Simulation summary

r²SCAN run on K2CoO2 in P212121 finished: formation energy = -1.32 eV/atom
r²SCAN+rVV10 run on rutile-type ZrO2 in P42/mnm finished: density = 5.33 g/cm³, energy above competing phases = 74 meV/atom, cohesive energy = 7.62 eV/atom [lab value: ZrO2 (monoclinic, P21/c): cohesive energy = 7.63 eV per atom (atomization enthalpy at 298 K, thermochemical cycle); ZrO2 (phase not stated): density = 5.75 g/cm³ (293 K)]
r²SCAN+rVV10 run on MoO3 in Cmcm, No. 63, NSP calculation finished: shear modulus = 52.8 GPa, Young's modulus = 137 GPa
r²SCAN run on NaYHg4O4 in C2/c, No. 15 finished: bulk modulus = 46 GPa
HSE06 run on NaBP2O7 in P2/c, No. 13 finished: calculated band gap = 7.85 eV
r²SCAN run on Ba2HfO4 in I4/mmm, No. 139 finished: density = 7.34 g/cm³, energy above competing phases = -10 meV/atom, cohesive energy = 6.54 eV/atom
PBEsol+DMFT at 600 K with a fixed double counting, paramagnetic run on Ti2Co4TlIn in R-3m, No. 166, double counting: fixed, kelvin: 600 finished: paramagnet's gap by DMFT = 0.0 eV, mass enhancement by DMFT = 2.0, electronic heat capacity coefficient γ by DMFT, per formula unit = 62.0 mJ/(mol K²), paramagnet's largest lasting local moment along one axis by DMFT = 0.5 μB, largest instantaneous local moment along one axis by DMFT = 1.60 μB
r²SCAN+rVV10 run on NiTa2S5 in Cmcm finished: magnetic moment = 0.00 μB/atom
HSE06@PBE run on Mg2Zn3Te5 in Imm2, No. 44 finished: calculated band gap = 2.48 eV
WC run on hexagonal Li3Sb finished: hole mass (harmonic mean over directions) = 0.437 m_e
r²SCAN run on LiTi2(PO4)3 in R-3c, No. 167 finished: formation energy = -2.77 eV/atom
GGA-PBEsol run on Pd4Cu3Zn in Im-3m, No. 229 finished: magnetic moment = 0.00 μB/atom
GGA-PBE run on Ni3TiS5 in P3m1, No. 156 finished: formation energy = -0.64 eV/atom
r²SCAN+D4 run on GeAs in P3m1, No. 156 finished: density = 5.18 g/cm³, energy above competing phases = 174 meV/atom, states at Fermi level = 0.31 per eV per atom [lab value: GeAs (tetragonal high-pressure phase (distorted NaCl), quenched, I4mm): density = 6.1 g/cm³ (X-ray density)]
LDA run on Al3As2Sb in I-4m2, No. 119 finished: hole mass (harmonic mean over directions) = 0.213 m_e, shear modulus (Hill average) = 36.65 GPa, Young's modulus (Hill average) = 93.30 GPa, elastic constant C11 = 125.3 GPa, elastic constant C12 = 29.13 GPa
r²SCAN run on SnS, doped with 10^18.4 cm⁻³ Na, grown at 370 °C with anion share 1 finished: log10 of the holes per cm³ = 19.70, supersaturation = -0.355 eV